{"compound": "CaNa4Si2Se6", "space_group": "C2", "method": "DFT (r2SCAN)", "m*h,a [m_e]": 1.1, "b-axis hole effective mass [m_e]": 5.1, "hole effective mass mh* normal to the (001) plane [m_e]": 7.2}
{"compound": "intermetallic MgHf2Pd9", "space_group": "P4/mmm", "system": "neutral vacant Pd site (site 4 of 4), 24-atom supercell, elemental reference states", "method": "DFT (r2SCAN)", "ΔEf [eV]": 1.81}